1. AgBi2Sr (space group P4/nmm): r2SCAN+rVV10 number of electrons in occupied 4d states per Ag atom 9.8, centre of gravity of the occupied Ag 4d states with respect to the Fermi energy -4.75 eV, number of electrons in occupied 6s states per Bi atom 1.9, centre of gravity of the occupied Bi 6s states with respect to the Fermi energy -10.70 eV, number of electrons in occupied 6p states per Bi atom 3.8, centre of gravity of the occupied Bi 6p states with respect to the Fermi energy -2.06 eV